Computed values

Formula & Symmetry & Method & Remark & Result \\
\hline
3R beta-cuprous thiocyanate & R3m, #160 & DFT (r2SCAN) & - & total magnetic moment 0.00 μB/formula unit \\
KNbS2 & P21/m & DFT (r2SCAN) & the magnetic order is undecided & total spin moment per formula unit 0.00 μB \\
Ir2Te3Se3 & Pmn2_1, #31 & r²SCAN+rVV10 & - & net moment m per formula unit 0.00 μ_B \\
Ta3Fe5B2 & P4/mbm, #127 & DFT (r2SCAN) & the magnetic order is undecided & magnetic moment per formula unit 0.37 μB \\
SrRhIrP2 & P3_221, #154 & DFT (r2SCAN) & - & net moment m per formula unit 0.00 μ_B \\
Hf4VS6Se4 & P3m1, #156 & r²SCAN+D3(BJ)-ATM & another spin order may be lower & magnetic moment per formula unit 1.02 μB \\
Th2CdAl3 & P6/mmm, #191 & DFT (r2SCAN) & - & net moment per formula unit 0.00 μB \\
Co7Rh & Imm2, #44 & DFT (PBEsol) & another spin order may be lower & magnetic moment 11.75 μB per formula unit \\
Sr2PF & Pmmn, #59 & DFT (r2SCAN) & - & net magnetic moment 0.00 μB/formula unit \\
KMgSb & P4/nmm, #129 & rev-vdW-DF2 & - & magnetic moment 0.00 μB/formula unit \\
Fe2AlGe & Fm-3m, #225 & WC & - & net moment 0.00 μB/formula unit \\
LiPtAlSi & F-43m, #216 & DFT (r2SCAN) & - & magnetic moment per formula unit 0.00 μB \\
Gd3CuO6 & P-1 & DFT (r2SCAN) & other calculations of this phase find no net moment & magnetic moment 21.0 μB per formula unit \\
CaPtCd2 & Pnma, #62 & DFT (r2SCAN) & - & total spin moment 0.00 μB/formula unit \\
Cu2ZnGeSe2S2 & Pmn2_1, #31 & r²SCANh & - & net magnetisation 0.00 μB per formula unit \\
TiVO4 & P2_1, #4 & r²SCAN+U & the magnetic order is undecided & magnetic moment 1.00 μB per formula unit \\
lithium borofluoride & P2_1/m, #11 & DFT (r2SCAN) & - & net magnetic moment 0.00 μB per formula unit \\
Ca3ZrGe3TeO14 & R-3m, #166 & DFT (r2SCAN) & - & total spin moment per formula unit 0.00 μB \\
barium monoferrite & C2, #5 & r²SCAN+rVV10 & - & net moment m per formula unit 0.00 μ_B \\
MgAl2B2 & P-3m1, #164 & r²SCAN+rVV10 & - & magnetic moment 0.00 μB/formula unit \\
ErRu2P2 & I4/mmm, #139 & DFT (r2SCAN) & 4f moments left out & total spin moment per formula unit 0.00 μB \\
SrFe2O4 & Pmna, #53 & r²SCAN+U & - & net moment per formula unit 0.00 μB \\
YCo4C & P6/mmm, #191 & DFT (PBE) & another spin order may be lower & magnetic moment 2.84 μB per formula unit \\
AgCo(SeO4)2 & C2/m, #12 & r²SCAN+U & - & magnetic moment 0.00 μB/formula unit \\
Li3I2Br & Cmc2_1, #36 & r²SCAN+rVV10 & - & total magnetic moment 0.00 μB/formula unit \\
TaWIr3Co3 & Amm2 & HSE12 & another spin order may be lower & magnetic moment 5.08 μB per formula unit \\
Cu2InGaS4 & I-42m, #121 & DFT (r2SCAN) & - & total spin moment per formula unit 0.00 μB \\
rhombohedral diantimony tritelluride & R-3m, #166 & r²SCAN+D4 & - & net moment m per formula unit 0.00 μ_B \\
Cs8TeSe3 & I4/mmm, #139 & DFT (r2SCAN) & - & total magnetic moment per formula unit 0.00 μB \\
antifluorite sodium monoxide & - & r²SCAN+rVV10 & - & net moment m per formula unit 0.00 μ_B \\
diindium trioxide & R-3, #148 & hybrid DFT (HSE06) & - & total magnetic moment 0.00 μB per formula unit \\
GdCo2B2C & I4/mmm, #139 & DFT (r2SCAN) & - & magnetic moment 0.00 μB per formula unit \\